DFT results

When the neutral hafnium vacancy (V_Hf) in HfPtSe2Te2 (space group No. 164) (relative to the pure elements, supercell of 24 atoms) is calculated with HSE06 (remark: doubtful: it includes the strain energy of another functional's geometry), the E_form is 5.08 eV.
We ran PBEsol on V2Nb4C3 (space group P-3m1) (remark: without LO-TO splitting) and found that its highest phonon wavenumber at q = 0 (without LO–TO splitting) is 658 cm^-1.
When the interface between TiN(001) and HfO2(100) (polar orthorhombic hafnia structure) is calculated with r²SCAN+rVV10 with HSE06 band edges, the Schottky barrier Φn is 1.58 eV. As measured, TiN on HfO2 (monoclinic) has a Schottky barrier for electrons of 2 eV (film, XPS and XAS).
When SrLaReN4 (space group P21/m) is calculated with r2SCAN, the mean atomic volume is 17.6 Å³/atom.
We ran r²SCAN+rVV10 on ordered SrSe0.5S0.5 (space group No. 166) (T = 600 K) and found that its ω at 50% κph accumulation is 66 cm^-1 and its ω at 90% κph accumulation is 119 cm^-1.
When PbGeSeO6 (space group No. 149) (uniaxial strain ∥ [0001]: -0.75%) is calculated with PBEsol, the elastic strain energy is 0.272 meV atom⁻¹ and the applied uniaxial stress (σ > 0 for tension) is -0.898 GPa.
We ran HSE06 on boron replacing silicon next to the oxygen vacancy (B_Si–V_O) in sinoite (Si2N2O) and found that its binding energy of the complex (p-type limit, EF = Ev, isolated defects minus complex) is 2.85 eV, its binding energy of the complex (EF = Ev + Eg/2, isolated defects minus complex) is 0.75 eV, its binding energy of the complex (n-type limit, EF = Ec, isolated defects minus complex) is -1.06 eV and its binding energy of the complex (neutral pair from neutral constituents, isolated defects minus complex) is 2.96 eV.
We ran r²SCAN shifted to the HSE06 gap on Pb4(BO3)2(SO4) (space group No. 14) and found that its direct absorption edge (α = 1 μm⁻¹) is 4.51 eV, its calculated absorption edge offset above Eg is 0.30 eV, its direct absorption edge (α = 10 μm⁻¹) is 5.02 eV, its coefficient of direct absorption for 589 nm light is 0.00 per μm and its ideal solar cell efficiency for a 0.5 μm thick absorber with direct absorption only is 0.0 %.
We ran r²SCAN with HSE06 band edges on a film of Hf3Rh5 on InGaP2(110) (remark: this method failed its lab check) and found that its Schottky barrier Φn is 1.05 eV and its Schottky barrier Φp is 0.69 eV.
We ran HSE06 on KLiBa2(O2)F4 (space group Cmc21) and found that its calculated smallest direct band-gap energy Eg,dir is 4.46 eV and its calculated band gap including spin-orbit coupling is 4.45 eV.
We ran PBEsol on MnFeNi4 (space group Pmmm) (remark: doubtful: it relaxed to a cell whose proportions differ from the given one's by over 8%) and found that its magnetic moment is 0.97 μB per atom.
We ran r²SCAN+U on V3O5F3 (space group Cc) and found that its ΔHf is -2.59 eV/atom.
When VMo2CrO6 (space group R3) is calculated with r2SCAN, the lowest zone-center optical phonon frequency (negative if imaginary) is 160.2 cm^-1.
We ran r²SCAN+rVV10 on Cs3RbAu2P2 (space group Pm) and found that its P 3p electron count per atom (filled states) is 4.5 and its mean energy of the filled phosphorus 3p states measured from the valence band edge is -1.89 eV.
When TaMoGaC (space group No. 164) is calculated with r2SCAN, the mean atomic volume is 13.7 Å³/atom.
When a neutral yttrium-on-nickel antisite (Y_Ni) (site 1 of 3) in Y2Ni4AuAs3 (space group No. 115) (relative to the pure elements, supercell of 30 atoms) is calculated with r²SCAN+rVV10, the E_form is 1.22 eV.